When tetragonal Mg2MnPt9 in P4/mmm is calculated with r2SCAN, the elastic stiffness C11 is 295 GPa, the elastic stiffness C12 is 171 GPa, the elastic stiffness C13 is 171 GPa, the elastic stiffness C33 is 293 GPa, the elastic stiffness C44 is 110 GPa and the elastic stiffness C66 is 111 GPa. When Na3Li3Al2F12 garnet is calculated with r2SCAN, the size of the Li NMR quadrupolar coupling CQ is 0.0074 MHz, the highest ν_NQR(Li) is 0.0037 MHz, the Vzz at the Al nucleus is -0.29 ×10²¹ V/m², the aluminum electric field gradient (EFG) asymmetry parameter is 0.00, the size of the Al NMR quadrupolar coupling CQ is 1.03 MHz and the highest ν_NQR(Al) is 0.309 MHz. When InZn2 in I4/mmm is calculated with rMS-RPBEl (remark: doubtful), the average Fermi velocity is 15.12 10⁵ m/s. We ran HSE06 on P on Si's site in BaRh2Si9 in C2/c (site 4e at 0 0.75 0.25) (remark: further charges may be stable) and found that its (0/1+) defect level above the top of the valence band is 0.34 eV and its (0/1+) defect level below the bottom of the conduction band is 0.00 eV. When C14H10Ag2N2O9 in C2/c is calculated with HSE06, the calculated energy gap is 3.34 eV. We ran r2SCAN+rVV10 on Sb2TeS2 in Pnma and found that its average volume per atom is 29.3 A^3/atom. We ran r2SCAN on tetragonal SrCoN in P4_2/mmc and found that its Re(ε) at 633 nm is 16 and its Im(ε) at 633 nm is 11. When Sc on Mg's site in MgAl2SiN4 in I-42m (in the growth that favours it most) is calculated with r2SCAN with HSE06 band edges (remark: further charges may be stable), the E_f(q = +1, EF = E_VBM) is -2.23 eV and the E_f(q = 0, EF = E_VBM) is 1.82 eV. We ran r2SCAN on orthorhombic La5Sn2C2 in Pbam and found that its Vzz at the Sn nucleus is -8.11 ×10²¹ V/m², its tin electric field gradient (EFG) asymmetry parameter is 0.62, its Vzz at the C nucleus is -3.85 ×10²¹ V/m² and its carbon electric field gradient (EFG) asymmetry parameter is 0.22. When Pm-3m RuAl(110) on R-3m CuInO2(01-12) is calculated with r2SCAN+rVV10 with HSE06 band edges (remark: this method failed a lab check: a barrier's change between two metals on one substrate), the n-type Schottky barrier height is 0.148 eV and the p-type Schottky barrier height is 1.54 eV. We ran r2SCAN on cubic MgIr in Pm-3m and found that its volume-normalized absorption cross section of a small nanosphere in water (400–700 nm) is 28 μm²/μm³ and its volume-normalized absorption cross section of a small nanosphere in water (700–1350 nm) is 2.3 μm²/μm³. We ran r2SCAN on tetragonal BaCr2As2 in I4/mmm and found that its mean αL (1000 K) is 16.9 10⁻⁶/K.